First-principles data

Within MACE-MPA-0 (machine-learned potential), CoFePt$_3$Ni$_3$ in No. 115 is found to have a unit cell volume of 104.7 Å³ and a number of formula units Z of 1.